Calculated properties

Formula	Space group	Functional	Result
VMn	Pm-3m	DFT (LDA)	volume of the unit cell 22.17 Å³; number of atoms in the cell 2
monoclinic Ba4AsI5	C2/m, #12	PET-OMat-S (machine-learned potential)	volume of the unit cell (Z = 2) 1023 Å³
AlN	F-43m	DFT (r2SCAN)	volume of the unit cell 83.29 Å³; number of atoms in the cell 8
rhombohedral GaAl3P3As	R3m, #160	MACE-MPA-0 (machine-learned potential)	volume of the unit cell (hexagonal axes) 513.1 Å³; number of atoms in the cell 24; volume per atom 21.38 Å³
orthorhombic In3Al2NAs4	Imm2, #44	GFN1-xTB (tight binding)	volume of the unit cell (Z = 2) 433.0 Å³
Rb2PbSb4Te8	P2/m	r²SCAN+rVV10	volume of the unit cell 537.9 Å³; number of atoms in the cell 15
monoclinic NbS2Cl2	Cc, #9	r²SCAN+rVV10	volume of the unit cell (Z = 8) 904.4 Å³
vacancy-ordered double perovskite Rb2SeBr6	-	DFT (r2SCAN)	volume of the unit cell (36 atoms) 1199 Å³
orthorhombic WPt2	Cmcm, #63	DFT (r2SCAN)	volume of the unit cell 364.8 Å³; number of atoms in the cell 24
KGaSe2	I-42d	DFT-PBE	volume of the unit cell 484.0 Å³; number of atoms in the cell 16
trigonal CsKSn2Sb2	P3m1, #156	r²SCAN+rVV10	volume of the unit cell 229.7 Å³; number of atoms in the cell 6
rhombohedral Li3WN3	R3m, #160	DFT (r2SCAN)	volume of the unit cell (hexagonal axes, 21 atoms) 210.8 Å³
tetragonal Tl2AlInSe4	I-42m, #121	PET-OMAD-S (machine-learned potential)	volume of the unit cell 420.2 Å³; number of formula units Z 2
trigonal VTiS3Se	P3m1, #156	rVV10	volume of the unit cell 116.8 Å³; number of formula units Z 1
CdHg2STe2	Imm2	PET-OMat-S (machine-learned potential)	volume of the unit cell 397.7 Å³; number of formula units Z 2
triclinic ZrTi8Si15O48	P1, #1	r²SCANh	volume of the unit cell (72 atoms) 847.4 Å³; volume per atom 11.77 Å³
rhombohedral VI3	-	r²SCAN+rVV10	volume of the unit cell (hexagonal axes, Z = 6) 822.2 Å³
hexagonal Nb2GaSi	P63/mmc, #194	DFT-PBEsol	volume of the unit cell 138.0 Å³; number of atoms in the cell 8; volume per atom 17.26 Å³
orthorhombic Tl2BiBr5	Pnma, #62	r²SCAN+rVV10	volume of the unit cell (32 atoms) 1005 Å³
trigonal In2ZrBr6	P-3m1, #164	r²SCAN+rVV10	volume of the unit cell 288.8 Å³; number of atoms in the cell 9
trigonal V3CrAl2C2	P3m1, #156	DFT-PBEsol	volume of the unit cell 91.64 Å³; number of atoms in the cell 8; volume per atom 11.46 Å³
tetragonal WReO6	P4/mmm, #123	DFT-PBEsol	volume of the unit cell 108.7 Å³; number of atoms in the cell 8; volume per atom 13.58 Å³
trigonal K2Na4O3	P-3m1, #164	r²SCAN+rVV10	volume of the unit cell 149.1 Å³; number of formula units Z 1
triclinic TlYbZnCl7	P-1, #2	DFT (r2SCAN)	volume of the unit cell 1182 Å³; number of atoms in the cell 40